First-principles data

DD-r2SCANH run on Ba1 Cl2 Hg1 O2 Sn1 [Cm] finished: theoretical electronic band gap = 4.23 eV
DFT-HSE06 run on Ba2PtGe [Amm2] finished: theoretical electronic band gap = 0.00 eV
GW (G₀W₀@r2SCAN) run on sulvanite-type Cu3VTe4 [P-43m] finished: theoretical electronic band gap = 1.17 eV
DFT-r2SCAN run on Ca1 Co2 N1 Si2 [I4/mmm] finished: theoretical electronic band gap = 0.00 eV